DFT results

| compound | space group | case | theory | remark | CBM effective mass [m_e] |
|---|---|---|---|---|---|
| C10H8AgClN2 | C2/c, #15 | - | r²SCAN+rVV10 | - | 11.00 |
| MnBi2Br8 | C2/m, #12 | - | r²SCAN+U+rVV10 | - | 0.67 |
| ZrMg2SiO6 | R3, #146 | - | TPSS | - | 1.70 |
| Pb5S2Se2Te | C2/m, #12 | - | r²SCAN | doubtful | 0.17 |
| Ba2HFI2 | P21/m, #11 | superlattice period 2 + 2 | GGA-PBEsol | - | 0.60 |
| Mn2PbF6 | P-31m, #162 | lattice parameters set to PbCo2F6 values | r²SCAN | - | 0.62 |
| ScMnLiCl6 | P-31c, #163 | - | r²SCAN+U | - | 5.20 |
| C8H30N4O24Sc2 | P-1, #2 | - | r²SCAN+rVV10 | - | 12.00 |
| VLaOSe2 | C2/m, #12 | - | HSE | - | 3.20 |
| VCrIn2O6 | R3, #146 | - | r²SCAN+U | - | 1.50 |
| IrRaF6 | R-3, #148 | - | r²SCAN | - | 43.00 |
| Sr3WO6 | C2/m | - | r²SCAN | - | 1.10 |
| PbAt2 | R-3m, #166 | - | DFT-LDA | - | 0.19 |
| KLi2P | Pmmn | - | PBEsol+D3 | - | 0.31 |
| LuLiCs2As2 | Ibam, #72 | - | r²SCAN+rVV10 | - | 0.57 |
| CaP4O11 | Cmce, #64 | - | r²SCAN | - | 0.60 |